DFT results

Formula  Space group  Case  Functional  Remark  Specific surface energy [J/m^2]
sulvanite (Cu<sub>3</sub>S<sub>4</sub>V)  -  (100) surface  r²SCAN  -  0.57
triclinic Al<sub>4</sub>F<sub>18</sub>MgNiTl<sub>2</sub>  P-1, triclinic  (-111) surface  r²SCAN  -  0.82
rhombohedral AgBi<sub>6</sub>In<sub>12</sub>  R-3, rhombohedral  (10-11) surface, 16.2 Å thick  BEEF-vdW  doubtful: it includes the strain energy of another functional's geometry  0.34
rhombohedral AlLaO<sub>6</sub>SnTi  R3, rhombohedral  (01-15) surface  r²SCAN  -  0.90
tetragonal Mo<sub>2</sub>O<sub>6</sub>V  P4<sub>2</sub>/mnm, tetragonal  (211) surface  r2SCAN+rVV10  -  1.53
WC-type NNb  -  (30-31) surface  PBEsol  -  2.96
tetragonal Al<sub>3</sub>CuNi<sub>2</sub>  P4/mmm, tetragonal  (100) surface, a half-occupied layer of Al termination above Ni<sub>2</sub>Cu  r²SCAN  -  2.24
tetragonal Al<sub>2</sub>AsSb  I-42d, tetragonal  (103) surface  r²SCAN  -  0.88
tetragonal Mg<sub>4</sub>SeTe<sub>3</sub>  P-4m2, tetragonal  (113) surface  r2SCAN+rVV10  -  0.57
tetragonal GaMg<sub>5</sub>Tl<sub>2</sub>  I4/mcm, tetragonal  (110) surface  r²SCAN  -  0.60
monoclinic Nb<sub>3</sub>O<sub>20</sub>TaV<sub>4</sub>  Pm, monoclinic  (001) surface  r²SCAN  -  0.65
Cu2SiSe3  Cc  (010) surface, ending in CuSiSe2 over CuSe  r²SCAN  -  0.39
CuHg2BS4  I-4  (110) surface  r²SCAN  -  0.34
monoclinic InLu<sub>15</sub>O<sub>16</sub>Se<sub>8</sub>  Cm, monoclinic  (120) surface  r²SCAN  -  0.74
monoclinic C<sub>3</sub>InNSi<sub>3</sub>  Pm, monoclinic  (010) surface  r²SCAN  -  2.17
rhombohedral CGaTi<sub>2</sub>  R-3m, rhombohedral  (11-20) surface, 4.6 Å thick  r2SCAN+SOC  -  2.54
calcite-type BGaO<sub>3</sub>  -  (01-12) surface, a half-occupied layer of BO termination above O  r²SCAN  -  1.28
monoclinic GaN<sub>5</sub>O<sub>14</sub>  C2, monoclinic  (11-2) surface  r2SCAN+rVV10  may be polar  0.25
orthorhombic CaO<sub>6</sub>Sc<sub>4</sub>  Cmcm, orthorhombic  (001) surface  r²SCAN  -  1.21
orthorhombic CuLa<sub>3</sub>O<sub>2</sub>S<sub>3</sub>  Pnma, orthorhombic  (013) surface, O termination above CuO  r²SCAN  -  0.69
tetragonal ISe<sub>2</sub>Tl<sub>5</sub>  I4/mcm, tetragonal  (112) surface, a half-occupied layer of Tl termination above Tl  r2SCAN+rVV10  -  0.31
tetragonal BiGaHf<sub>2</sub>Pt<sub>2</sub>  I-42d, tetragonal  (110) surface, 6.7 Å thick  r2SCAN+D3(BJ)-ATM  -  1.90
Zr2NbCN2  P-3m1  (10-10) surface, 11.1 Å film  HSE06  doubtful: it includes the strain energy of another functional's geometry  2.45
CsRbTlSb  Imm2  (010) surface, 9.3 Å film  r²SCAN  -  0.25
orthorhombic Ba<sub>2</sub>MnO<sub>24</sub>Sr<sub>6</sub>Ti<sub>7</sub>  Cmm2, orthorhombic  (110) surface  r2SCAN+U  -  1.18
cubic CsK<sub>2</sub>Sb  Fm-3m, cubic  (110) surface, 12.1 Å thick  r²SCAN  -  0.30
trigonal MgS<sub>5</sub>Zn<sub>4</sub>  P3m1, trigonal  (11-21) surface  r²SCAN  -  0.60
Ca5Si2N6  C2/c  (11-1) surface  r²SCAN  -  1.12
tetragonal C<sub>4</sub>HfZr<sub>4</sub>  I4/m, tetragonal  (100) surface, 11.1 Å thick  r²SCAN  -  2.31
trigonal Sn<sub>2</sub>TaTi<sub>3</sub>  P-3m1, trigonal  (10-10) surface, 12.1 Å thick  HSE06  doubtful: it includes the strain energy of another functional's geometry  1.84
orthorhombic BNiTa  Cmcm, orthorhombic  (111) surface, spin-restricted  r²SCAN  -  2.83
MgZr2Sn  I4/mmm  (100) surface, 8.6 Å film  r²SCAN  -  1.37